Calculated properties

When MgOs2O6 (P21/c, #14) is calculated with r²SCAN, the magnetic moment is 0.00 μB/formula unit.